r2SCAN run on H₆LuNiOs in R3m, rhombohedral (remark: the magnetic order is undecided) finished: total magnetic moment = 0.00 μB/formula unit
r2SCAN run on F₆Fr₂KPb in Fm3̄m, cubic finished: total magnetic moment = 0.00 μB per formula unit
PBEsol run on Bi₃Co₂MnS₆ in C2/m, monoclinic (remark: another spin order may be lower) finished: total spin moment per formula unit = 2.18 μB
PBEsol run on La₄Mn₂Ni₃Pt₃Si₈ in C2, monoclinic (remark: another spin order may be lower) finished: net moment = 4.84 μB/formula unit